According to r2SCAN, V3W (space group Fm-3m) has an E above hull of 1 meV per atom, a crystal binding energy relative to isolated atoms of 5.54 eV per atom, an electronic DOS g(E_F) of 1.20 per eV per atom, a γ_bare of 11.32 mJ/(mol K²), a ρ of 9.98 g/cm^3 and an energy of formation including the spin-orbit interaction of -0.039 eV per atom.
At the r2SCAN level, ZrAgSi (space group P-6m2) shows an E above hull of 314 meV per atom, a crystal binding energy relative to isolated atoms of 4.75 eV per atom, an electronic DOS g(E_F) of 0.54 per eV per atom, a γ_bare of 3.81 mJ/(mol K²) and a ρ of 7.18 g/cm^3.
At the r2SCAN level, TiAlSi (space group Cmcm) shows an E above hull of 55 meV per atom, a crystal binding energy relative to isolated atoms of 4.82 eV per atom, an electronic DOS g(E_F) of 0.37 per eV per atom, a γ_bare of 2.58 mJ/(mol K²) and a ρ of 3.83 g/cm^3.
At the r2SCAN+U level, CaEu3V4O12 (space group Pm) shows an E above hull of 0.0 meV per atom, an electronic DOS g(E_F) of 0.64 per eV per atom, a γ_bare of 30.2 mJ/(mol K²) and a ρ of 6.56 g/cm^3.